DFT results

crystal & symmetry & experimental value & functional & Cv (T = 50 K) [J/(mol K)] & Cv (T = 100 K) [J/(mol K)] & Cv (T = 200 K) [J/(mol K)] & Cv (T = 298 K) [J/(mol K)] & Cv (T = 600 K) [J/(mol K)] & Cv (T = 1000 K) [J/(mol K)] \\
\hline
As1 Ga1 O4 & #20 & As1 Ga1 O4 (P3121): heat capacity 118.26 J/(mol K) (298 K) & r2SCAN & 22.2 & 48.6 & 84.0 & 105.6 & 133.8 & 143.4 \\
O6 Sn1 Te1 Zn1 & #150 & - & r2SCAN & 22.5 & 64.8 & 127.8 & 164.7 & 205.2 & 216.9 \\
In1 O6 Sr2 W1 & #14 & - & r2SCAN+U & 41 & 101 & 171 & 203 & 235 & 244 \\
F9 Ga2 In1 & #150 & - & r2SCAN & 42 & 114 & 205 & 246 & 283 & 294 \\